DFT results

Within revPBE0, ordered AgGaS1.5Te0.5 in C2, #5 (+0.75% biaxial strain in the (010) plane) is found to have a calculated lowest direct bandgap of 2.601 eV, an energy difference ΔE with respect to the unstrained lattice of 0.542 meV/atom and a mean in-plane stress (negative in compression) of 0.473 GPa. NbCrSe4 in P2/m, #10 was studied in r2SCAN+rVV10, where its plasma frequency ω_p equals 2.08 eV, its root-mean-square Fermi velocity equals 5.35 ×10⁵ m/s, its ρ_0λ product equals 62.9 ×10⁻¹⁶ Ω m², its minimum plasma frequency equals 0.36 eV, its max. plasma freq. equals 2.93 eV and its ρλ product along the best axis equals 32.5 ×10⁻¹⁶ Ω m².